Computed values

Q: What does r2SCAN give for monoclinic PuAcO5H (C2/c)?
A: The electron density of states mass is 11 m_e, the effective density of conduction states at 300 K is 9.1e+20 per cm³, the distance to the next conduction band of its spin is 0.18 eV, the hole mass is 18 m_e, the hole density of states mass is 12 m_e and the effective density of valence states at 300 K is 1e+21 per cm³.